DFT results

Formula & Space group & Functional & Remark & Result \\
\hline
CsHSe & P-1 & DFT-LDA & - & volume of the unit cell (6 atoms) 182.4 Å³ \\
CuSiAsSe & R3m & GGA-PBEsol & - & volume of the unit cell (hexagonal axes) 244.7 Å³; number of atoms in the cell 12 \\
FeSr2SbO6 & C2/m & r²SCAN+U & - & volume of the unit cell (20 atoms) 249.4 Å³ \\
Ga4P3Sb & P3m1 & WC & - & volume of the unit cell 180.2 Å³; number of formula units Z 1 \\
VCo2Al3 & P4/mmm & r²SCAN & - & volume of the unit cell (Z = 1) 75.24 Å³ \\
InRh3Sc2 & P-3m1 & r²SCAN & - & volume of the unit cell 196.9 Å³; number of formula units Z 2 \\
orthorhombic tridymite (SiO2) & C2221 & r²SCAN & - & volume of the unit cell 358.6 Å³; number of atoms in the cell 24 \\
AuPt & P-6m2 & GGA-PBEsol & - & volume of the unit cell (Z = 1) 32.02 Å³ \\
PdIrSe2 & P42/m & r²SCAN & - & volume of the unit cell (Z = 4) 313.1 Å³ \\
Ge2Si & P-3m1 & optB86b-vdW & - & volume of the unit cell (6 atoms) 132.7 Å³; volume per atom 22.11 Å³ \\
Zn2Hg3S5 & I-4m2 & r²SCAN & - & volume of the unit cell 465.7 Å³; number of formula units Z 2 \\
Al2Ga2N3As & P3m1 & CHGNet 0.3.0 (machine-learned potential) & doubtful: it relaxed to a cell whose proportions differ from the given one's by over 8% & volume of the unit cell (Z = 1) 107.8 Å³ \\
Hg2TeSe & P-4m2 & LAK & - & volume of the unit cell 138.7 Å³; number of formula units Z 1 \\
AgSr4 & Fmmm & PET-OMat-S (machine-learned potential) & - & volume of the unit cell 889.6 Å³; number of atoms in the cell 20 \\
RuSr3O6 & R-3 & SevenNet-l3i5 (machine-learned potential) & - & volume of the unit cell (hexagonal axes) 975.7 Å³; number of atoms in the cell 60 \\
Co4WTa & P-6m2 & GGA-PBEsol & - & volume of the unit cell (Z = 2) 142.6 Å³ \\
AlGaCo & Pnma & r²SCAN & - & volume of the unit cell 176.2 Å³; number of formula units Z 4 \\
Th3P4-type Nd3Te4 & - & r²SCAN & - & volume of the unit cell 875.0 Å³; number of formula units Z 4 \\
Sn11Ba4Ge & Imm2 & GGA-PBEsol & - & volume of the unit cell 949.0 Å³; number of formula units Z 2 \\
AlInZnO4 & Cmcm & r²SCAN & - & volume of the unit cell (Z = 4) 322.3 Å³ \\
Ag7Pd2 & P-62m & EAM (force field) & - & volume of the unit cell 150.7 Å³; number of atoms in the cell 9; volume per atom 16.74 Å³ \\
SnY2Se & I4_1/amd & r²SCAN+rVV10 & - & volume of the unit cell 431.8 Å³; number of formula units Z 4 \\
In4As3P & P-43m & r²SCAN+rVV10 & - & volume of the unit cell 219.4 Å³; number of formula units Z 1 \\
Sn4HfSe7Te3 & P3m1 & r²SCAN+rVV10 & - & volume of the unit cell 421.0 Å³; number of formula units Z 1 \\
cinnabar (mercury(II) sulfide) & P3_221 & DFT-LDA & - & volume of the unit cell (Z = 3) 131.8 Å³ \\
Zr2WTaS8 & P3m1 & rVV10 & - & volume of the unit cell (Z = 1) 252.6 Å³ \\
Sn4Pt2Pd & Cm & SG4 & - & volume of the unit cell (Z = 2) 283.7 Å³ \\
cubic perovskite NiTlF3 & - & r²SCAN+rVV10 & not the ground state & volume of the unit cell (Z = 1) 67.19 Å³; volume per atom 13.44 Å³ \\
ZrCl (zirconium(I) chloride) & P-3m1 & vdW-DF3-opt2 & - & volume of the unit cell 87.12 Å³; number of formula units Z 2 \\
ZrHfGe2O8 & P-1 & SevenNet-l3i5 (machine-learned potential) & - & volume of the unit cell (12 atoms) 135.6 Å³ \\
PuPtZnO6 & P-31c & r²SCAN & - & volume of the unit cell (Z = 2) 213.5 Å³ \\
Pb3ZnS3Se & R3m & HSE & - & volume of the unit cell (hexagonal axes, 24 atoms) 586.7 Å³ \\